compound & space group & system & method & remark & result \\
\hline
PdCu3Au7 & P3m1, trigonal & - & DFT (r2SCAN) & - & reflectance at a wavelength of 450 nm 54 %; reflectance at a wavelength of 550 nm 59 %; reflectance at a wavelength of 633 nm 64 %; reflectance at a wavelength of 650 nm 66 % \\
GaAsO3 & R3m, rhombohedral & - & DFT (PBEsol) & - & theoretical energy gap 2.60 eV \\
P-4m2 InGaP2(100) [zincblende (110)] on Pnnm RuAs2(010) & - & - & r2SCAN+rVV10 with HSE06 band edges & - & E_v(InGaP2) - E_v(RuAs2) 0.44 eV; E_c(InGaP2) - E_c(RuAs2) 1.23 eV \\
MgIn2S4 & P-42m, tetragonal & in the MgIn2Se4 lattice & hybrid DFT (HSE06) & - & theoretical energy gap 2.36 eV \\
MgNiSn & Pnma, orthorhombic & 119Sn Mössbauer parameters & DFT (r2SCAN) & - & isomeric shift of Sn referred to CaSnO3 or SnO2 1.75 mm/s; quadrupole splitting (QS) at the Sn site -1.45 mm/s; zz component of the Sn electric-field-gradient tensor in its principal axis system 16.4 ×10²¹ V/m²; (V_xx − V_yy)/V_zz at the Sn site 0.66 \\
FeSnF6 & C2/m, monoclinic & - & r2SCAN+U & - & VB1–VB2 splitting in the spin channel of the VBM 1.81 eV \\
MgPd8Ga2 & C2/m, monoclinic & - & DFT (r2SCAN) & - & σ_abs/V for a small spherical nanoparticle in water at λ = 400–700 nm 19 μm²/μm³; σ_abs/V for a small spherical nanoparticle in water at λ = 700–1350 nm 5.0 μm²/μm³ \\
V3OF11 & P2_1, monoclinic & - & r2SCAN+U+rVV10 & - & magnetization 0.064 T \\
MoNiP & P-62m & neutral P vacancy, site 2d at 1/3 2/3 0.5, P-rich & DFT (r2SCAN) & - & formation energy before relaxation 3.16 eV; total magnetic moment change ΔM 0.0 μB \\
SrNi2V2O8 & R-3, rhombohedral & - & r2SCAN+U & without LO-TO splitting & top zone-centre optical mode 957 cm⁻¹ \\
Mg5Y & P4/mmm, tetragonal & - & DFT (r2SCAN) & - & DOS near E_F (about ±0.2 eV) 0.487 states/eV per atom; structural energy difference relative to the Cmmm form 1.10 meV atom⁻¹ \\
ordered MgHf0.5Zr4.5 & P4/mmm, tetragonal & - & DFT (r2SCAN) & - & partial DOS of Hf 5d states at E_F per eV and Hf atom 0.61; partial DOS of Zr 4d states at E_F per eV and Zr atom 1.11 \\
HfCl4 & P2/c, monoclinic & - & r2SCAN+rVV10 & - & mean Hf on-site force constant 282 N/m; mean Cl on-site force constant 98 N/m \\
6H-LiBa3Ir2O9 & - & - & DFT (r2SCAN) & - & n-type DOS effective mass 6.0 m₀; effective density of states in the conduction band at room temperature 3.7e+20 cm⁻³; energy offset of the next same-spin conduction band 0.00 eV; effective mass of holes 6.8 m₀; valence-band density-of-states effective mass 11 m₀; valence-band effective DOS at room temperature 9.2e+20 cm⁻³ \\
Ca2AuO2I & R-3m, rhombohedral & - & DFT (r2SCAN) & - & theoretical direct gap E_g,dir 3.104 eV \\
CaIrGaSn & Cmc21 & 119Sn Mössbauer spectrum & DFT (r2SCAN) & - & isomeric shift of Sn referred to CaSnO3 or SnO2 1.75 mm/s; quadrupole splitting (QS) at the Sn site -0.96 mm/s; zz component of the Sn electric-field-gradient tensor in its principal axis system 11.5 ×10²¹ V/m²; (V_xx − V_yy)/V_zz at the Sn site 0.14 \\
WSeS & Pnma, orthorhombic & - & r2SCAN+rVV10 & - & volume 19.5 Å³/atom \\
TaWSe4 & P-3m1, trigonal & - & r2SCAN+D4 & - & elastic shear modulus 30 GPa; elastic modulus 74 GPa \\
Mg2TeSe & P-4m2 & - & hybrid DFT (HSE06) & - & theoretical energy gap 2.84 eV \\
Ti3Bi & P2_1/m, monoclinic & - & DFT (r2SCAN) & - & smallest titanium–titanium separation d_min 2.73 angstrom; shortest Ti–Bi bond length 2.89 angstrom \\
EuSnTeO6 & P312 & - & DFT (r2SCAN) & - & vibrational free energy F_vib at T = 50 K 63 meV atom⁻¹; vibrational free energy F_vib at T = 100 K 61 meV atom⁻¹; vibrational free energy F_vib at T = 200 K 50 meV atom⁻¹; vibrational free energy F_vib at T = 298 K 32 meV atom⁻¹; vibrational free energy F_vib at T = 600 K -60 meV atom⁻¹; vibrational free energy F_vib at T = 1000 K -237 meV atom⁻¹ \\
Co2Ag2Ir3 & Cm, monoclinic & (001) biaxial strain, ε = -1.6% & HISS & - & net magnetization 0.85 Bohr magnetons per atom \\
tetragonal SrTiO3 & I4/mcm, tetragonal & Cu diffusing interstitially, q = +2, unpaired electrons: 1 & hybrid DFT (HSE06) & - & energy barrier for three-dimensional migration 1.92 eV \\
KTb(SeO4)2 & P-3, trigonal & - & r2SCAN shifted to the HSE06 gap & - & refractive index perpendicular to the c axis at 589 nm 1.64; index of refraction along c at a wavelength of 589 nm 1.67 \\